Task: estimate the rev-vdW-DF2 result for HfSnS$_{4}$ (C2/m).
Answer: unit cell volume 273.3 Å³, number of formula units Z 2 and volume per atom 22.78 Å³

Q: What does DFT-r2SCAN give for HfZr$_{2}$ (P6/mmm)?
A: The unit cell volume (Z = 1) is 67.93 Å³.

Q: What does DFT-PBEsol give for In$_{2}$Al$_{2}$PBi$_{3}$ (Pmm2)?
A: The unit cell volume (8 atoms) is 250.7 Å³.

Task: estimate the WC result for Cs$_{2}$PdF$_{6}$ (Fm-3m).
Answer: unit cell volume 676.9 Å³, number of formula units Z 4 and volume per atom 18.80 Å³